optB88-vdW gives CdHgTe2 (No. 115) an energy of mixing from CdTe and HgTe in the F-43m structure of 2.790 meV/atom.